1. ZrGeO3 in R-3: r2SCAN+U+rVV10 exfoliation energy 15.01 meV/Å²
2. C14H18CuMo4N10O13 in No. 2: r2SCAN+rVV10 exfoliation energy 34.6 meV/Å², exfoliation energy 35 meV/atom, layer ionisation energy 5.11 eV, layer electron affinity 3.56 eV
3. GaSiSe3 in No. 162: r2SCAN+rVV10 exfoliation energy 17.0 meV/Å², exfoliation energy 59 meV/atom, exfoliation energy from a better stacking 17.9 meV/Å², layer ionisation energy 6.12 eV
4. Ba6Pd2As in C2/m: r2SCAN+rVV10 exfoliation energy 32.4 meV/Å², exfoliation energy 200 meV/atom, exfoliation energy from a better stacking 33.8 meV/Å², layer states at Fermi level 0.70 per eV per atom, layer work function 2.55 eV
5. CrPaTe4 in No. 12: r2SCAN+rVV10 exfoliation energy 18.4 meV/Å², exfoliation energy 87 meV/atom, exfoliation energy from a better stacking 19.0 meV/Å²
6. BiScTe3 in No. 160: r2SCAN+rVV10 exfoliation energy 22.9 meV/Å², exfoliation energy without the dispersion term 8.2 meV/Å²
7. YH2Cl in R-3m: r2SCAN+rVV10 exfoliation energy 14.0 meV/Å², exfoliation energy 21 meV/atom, layer ionisation energy 5.47 eV, layer electron affinity 3.40 eV
8. CoNb2Se4S2 in No. 12: r2SCAN+rVV10 exfoliation energy 22.9 meV/Å², exfoliation energy 78 meV/atom, layer states at Fermi level 0.12 per eV per atom, layer work function 5.62 eV, layer net moment 0.68 μB per formula unit
9. NiS2O6 in No. 146: r2SCAN+U+rVV10 exfoliation energy 15.6 meV/Å², exfoliation energy 36 meV/atom, layer ionisation energy 8.62 eV, layer electron affinity 4.74 eV
10. CsRbHg in R3m: vdW-DF-cx exfoliation energy 15.1 meV/Å²
11. InPo in R3m: r2SCAN+rVV10 exfoliation energy 16.4 meV/Å², exfoliation energy 70 meV/atom, layer ionisation energy 5.25 eV, layer electron affinity 3.84 eV
12. AuS (gold monosulfide) in No. 12: r2SCAN+rVV10 exfoliation energy 25.6 meV/Å², exfoliation energy 139 meV/atom, layer ionisation energy 6.30 eV
13. TlCaVO4 in P21/m: r2SCAN+rVV10 exfoliation energy 19.5 meV/Å², exfoliation energy 47 meV/atom, layer ionisation energy 6.51 eV
14. La6Sn6V5S22 in No. 2: r2SCAN+D4 exfoliation energy 27.8 meV/Å², exfoliation energy without the dispersion term 15.7 meV/Å²